DFT results

CsYW2O8 (cesium yttrium tungsten oxide) (space group P-3m1) by DFT-r2SCAN -> static permittivity 6.1
CrHfF6 (chromium hafnium fluoride) (space group I4/mmm) by r2SCAN+U and HSE06 (remark: has imaginary modes) -> static permittivity 5.4